Computed values

Sb$_{3}$N$_{5}$ [Cmcm] / revPBE / unit-cell volume 482.1 Å³ / number of atoms in the cell 32
Bi$_{2}$NbTaP$_{2}$ [Pm] / SevenNet-l3i5 (machine-learned potential) (remark: doubtful: it relaxed to a cell whose proportions differ from the given one's by over 8%) / unit-cell volume 253.3 Å³ / number of formula units Z 2
GaAl$_{3}$Pt$_{4}$Ge$_{4}$ [P-43m] / r²SCAN / unit-cell volume 209.2 Å³ / number of formula units Z 1 / volume per atom 17.43 Å³
BaLi$_{2}$S$_{2}$ [I4/mmm] / MACE-MPA-0 (machine-learned potential) / unit-cell volume 206.5 Å³ / number of atoms in the cell 10
Ti2TaNbN4 [I4/mmm] / HISS+SOC / unit-cell volume 157.9 Å³ / number of formula units Z 2
rock-salt caesium fluoride [Fm-3m] / GGA-PBEsol / unit-cell volume 210.0 Å³ / number of formula units Z 4 / volume per atom 26.26 Å³
Ti$_{2}$HfC$_{2}$N [P-3m1] / GGA-PBEsol / unit-cell volume 62.86 Å³ / number of formula units Z 1
Heusler TiCo2Al [Fm-3m] / r²SCAN / unit-cell volume (16 atoms) 195.1 Å³